Computed values

formula  symmetry  theory  result
tetragonal Zr2CoNiBi2  P-4m2, no. 115  DFT (LDA)  conventional cell volume 115.0 Å³; number of formula units Z 1
monoclinic CaAlO2  P21/c, no. 14  DFT-r2SCAN  conventional cell volume (80 atoms) 1062 Å³
Hf2ZrGaN  Cmcm  DFT-r2SCAN  conventional cell volume (20 atoms) 331.6 Å³
tetragonal BeAg2GeTe4  I-42m, no. 121  DFT-r2SCAN  conventional cell volume (Z = 2) 461.9 Å³; volume per atom 28.87 Å³
trigonal Hf2PtS6  P-3m1, no. 164  PET-OMat-S+D3(BJ) (machine-learned potential)  conventional cell volume (9 atoms) 182.1 Å³
triclinic AlBrI2  P-1, no. 2  BEEF-vdW  conventional cell volume 369.0 Å³; number of atoms in the cell 8
orthorhombic inverse perovskite Sr3SiO  -  DFT-PBEsol  conventional cell volume 498.1 Å³; number of atoms in the cell 20; volume per atom 24.91 Å³
Sr3IrZn3  Imm2  DFT-r2SCAN  conventional cell volume (Z = 2) 386.5 Å³
trigonal Cu2InAlS4  P-3m1, no. 164  DFT-PBE  conventional cell volume 169.3 Å³; number of atoms in the cell 8; volume per atom 21.16 Å³
tetragonal In4As3Sb  P-4m2, no. 115  rSCAN  conventional cell volume 239.8 Å³; number of formula units Z 1; volume per atom 29.97 Å³
tetragonal KAtCl4  I4/mcm, no. 140  r²SCAN+rVV10  conventional cell volume 757.2 Å³; number of atoms in the cell 24; volume per atom 31.55 Å³
orthorhombic K2PdP2  Cmcm, no. 63  DFT-r2SCAN  conventional cell volume 527.6 Å³; number of formula units Z 4
CuCN2  R-3m  PET-OMAD-S (machine-learned potential)  conventional cell volume (hexagonal axes) 117.7 Å³; number of atoms in the cell 12
ScGe  Cmcm  HISS  conventional cell volume 150.8 Å³; number of atoms in the cell 8; volume per atom 18.85 Å³
rhombohedral AlGaF6  R-3, no. 148  DFT-PBEsol  conventional cell volume (hexagonal axes) 273.2 Å³; number of formula units Z 3; volume per atom 11.38 Å³
monoclinic YbGa4  C2/m, no. 12  DFT-r2SCAN  conventional cell volume 193.4 Å³; number of formula units Z 2; volume per atom 19.34 Å³